First-principles data

* triclinic MgMn₂(PO₄)₂F₂ (P-1, no. 2): r²SCAN+U hole effective mass at 8° from [111] 4.1 m_0, hole effective mass at 16° from [1−11] 13 m_0